r2SCAN predicts that ZnCo2ScGe2 in #164 has a conventional cell volume of 85.69 Å³, a number of atoms in the cell of 6 and a volume per atom of 14.28 Å³. PBE gives Co12TbB6 in #166 a conventional cell volume (hexagonal axes) of 564.3 Å³ and a number of formula units Z of 3. PET-OMat-S (machine-learned potential) gives CoRuBaO6 in #162 a conventional cell volume of 262.0 Å³ and a number of atoms in the cell of 18. LAK gives antifluorite K2S a conventional cell volume of 400.7 Å³ and a number of formula units Z of 4. LDA predicts that Zr2Mg3N3 in #139 has a conventional cell volume of 215.8 Å³ and a number of formula units Z of 2. r2SCAN gives VCdInBr6 in #149 a conventional cell volume of 269.5 Å³, a number of atoms in the cell of 9 and a volume per atom of 29.94 Å³. r2SCAN gives Ga5Cd7Zr20N12 in #156 a conventional cell volume (44 atoms) of 714.6 Å³. optB88-vdW gives Sn2Ru in #140 a conventional cell volume of 251.1 Å³, a number of formula units Z of 4 and a volume per atom of 20.92 Å³. r2SCAN predicts that NpY2CeO8 in #47 has a conventional cell volume of 152.2 Å³ and a number of atoms in the cell of 12. PET-OMat-S (machine-learned potential) predicts that Pd5NiTa4 in #65 has a conventional cell volume of 314.9 Å³, a number of atoms in the cell of 20 and a volume per atom of 15.75 Å³. AM05 predicts that GaRh2Ta in #123 has a conventional cell volume (4 atoms) of 57.16 Å³. r2SCAN predicts that Al2B4AsP5 in #8 has a conventional cell volume of 355.6 Å³, a number of atoms in the cell of 24 and a volume per atom of 14.82 Å³.